Simulation summary

PbHgMn$_2$Cl$_8$ (P2/m) | r2SCAN+U+rVV10 | magnetic moment: 0.00 μB/formula unit
V$_5$CuFe$_4$ (P4/mmm) | PBEsol (remark: another spin order may be lower) | M$_{tot}$ per f.u.: 1.04 μB
BaTi2InO6 (Cm) | AM05 (remark: another spin order may be lower) | total magnetic moment: 1.00 μB/formula unit
IrCo$_6$ (C2/m) | PBEsol | magnetic moment per formula unit: 9.46 μB